Simulation summary

PW91 predicts that orthorhombic tantalum titanium nitride (TaTiN2) (space group Imm2, no. 44) has a unit-cell volume (8 atoms) of 83.48 Å³ and a volume per atom of 10.44 Å³. GFN1-xTB (tight binding) gives PbSi7 (space group Amm2) a unit cell volume of 386.9 Å³ and a number of formula units Z of 2. DFT-r2SCAN gives Fe3NiBeSi3 (space group R3) a conventional cell volume (hexagonal axes) of 255.6 Å³ and a number of atoms in the cell of 24. DFT-HSE06 predicts that tetragonal intermetallic AgInSn5 (space group P4/mmm, no. 123) has a unit cell volume of 191.6 Å³, a number of formula units Z of 1 and a volume per atom of 27.37 Å³. DFT-r2SCAN predicts that orthorhombic calcium nickel germanide (Ca3Ni3Ge) (space group Cmcm, no. 63) has a conventional cell volume (Z = 4) of 549.9 Å³ and a volume per atom of 19.64 Å³. DFT-r2SCAN gives rhombohedral intermetallic Li2LaCu9 (space group R-3m, no. 166) a volume of the conventional unit cell (hexagonal axes, Z = 3) of 521.3 Å³. DFT-r2SCAN predicts that Zr3CP (space group Cmcm) has a volume of the conventional unit cell (Z = 4) of 333.4 Å³. DFT-HSE06 gives Ta2H (space group I41/amd) a cell volume V of 304.1 Å³, a number of formula units Z of 8 and a volume per atom of 12.67 Å³. DFT-PBE gives cubic Mg3NF3 (space group Pm-3m, no. 221) a unit cell volume of 76.46 Å³ and a number of formula units Z of 1. DFT-r2SCAN predicts that orthorhombic cesium calcium rhodium fluoride (CsCaRhF6) (space group Imma, no. 74) has a volume of the conventional unit cell (Z = 4) of 649.4 Å³. DFT-HSE06 predicts that orthorhombic barium metatantalate (space group Pbam, no. 55) has a unit cell volume of 249.5 Å³ and a number of formula units Z of 2. DFT-r2SCAN predicts that hexagonal yttrium iridium boride (Y2Ir7B3) (space group P6/mmm, no. 191) has a unit-cell volume of 345.4 Å³ and a number of formula units Z of 2. PBE+U gives orthorhombic barium copper vanadium oxide (Ba2Cu2VO5) (space group Cmmm, no. 65) a conventional cell volume of 317.0 Å³ and a number of formula units Z of 2. r2SCAN+rVV10 predicts that monoclinic silver palladium selenide (AgPd2Se4) (space group P2/m, no. 10) has a unit cell volume of 305.5 Å³ and a number of formula units Z of 2. r2SCAN+U predicts that orthorhombic silver zinc iron fluoride (Ag2ZnFeF7) (space group Imma, no. 74) has a unit cell volume (Z = 4) of 587.8 Å³. DFT-r2SCAN predicts that rhombohedral PtB2SiO6 (space group R-3, no. 148) has a conventional cell volume (hexagonal axes, Z = 3) of 268.5 Å³ and a volume per atom of 8.951 Å³. DFT-PBE predicts that orthorhombic gallium antimonide (space group Immm, no. 71) has a unit-cell volume (4 atoms) of 96.04 Å³. PBE+D3(BJ) gives rock-salt NaBr (space group Fm-3m) a conventional cell volume of 205.7 Å³ and a number of atoms in the cell of 8. OFR2 gives trigonal beryllium cadmium zinc selenide (Be3CdZn2Se6) (space group P3m1, no. 156) a volume of the unit cell of 247.0 Å³ and a number of formula units Z of 1. PET-OMAD-S (machine-learned potential) gives tetragonal nitinol (space group P4/nmm, no. 129) a volume of the conventional unit cell (Z = 2) of 52.38 Å³ and a volume per atom of 13.10 Å³. PET-OMAD-S (machine-learned potential) predicts that tetragonal intermetallic Pt4In3Al (space group I4/mmm, no. 139) has a volume of the unit cell of 267.8 Å³ and a number of formula units Z of 2. LDA+U gives rhombohedral RhTeBr (space group R3m, no. 160) a volume of the unit cell (hexagonal axes) of 215.1 Å³, a number of formula units Z of 3 and a volume per atom of 23.90 Å³. DFT-r2SCAN gives HZO (space group P-1, no. 2) a volume of the conventional unit cell of 445.0 Å³ and a number of atoms in the cell of 36. revPBE gives monoclinic platinum selenide (Pt5Se4) (space group P21/c, no. 14) a volume of the unit cell (18 atoms) of 350.8 Å³. DFT-HSE06 gives tetragonal yttrium iron carbide (YFe2C2) (space group I4/mmm, no. 139) a volume of the conventional unit cell of 110.7 Å³ and a number of atoms in the cell of 10. r2SCAN+rVV10 predicts that orthorhombic SiO(OH)F (space group P212121, no. 19) has a cell volume (Z = 4) of 222.2 Å³. DFT-r2SCAN predicts that K8Cu3O8 (space group P-1) has a unit cell volume of 305.5 Å³ and a number of atoms in the cell of 19. DFT-PBE gives trigonal gallium aluminum antimonide (GaAl2Sb3) (space group P3m1, no. 156) a volume of the unit cell of 181.0 Å³, a number of formula units Z of 1 and a volume per atom of 30.17 Å³. SevenNet-l3i5 (machine-learned potential) predicts that rhombohedral mercury magnesium telluride (Hg5Mg2Te7) (space group R-3m, no. 166) has a volume of the conventional unit cell (hexagonal axes, Z = 3) of 1204 Å³ and a volume per atom of 28.66 Å³. DFT-r2SCAN gives trigonal silver scandium selenide (AgScSe2) (space group P-3m1, no. 164) a conventional cell volume (Z = 1) of 87.12 Å³. DFT-r2SCAN predicts that Ba2Sn (space group Pnma) has a unit cell volume (Z = 4) of 532.9 Å³. MS0 predicts that trigonal tin silicide (SnSi3) (space group P-3m1, no. 164) has a unit cell volume (8 atoms) of 187.8 Å³.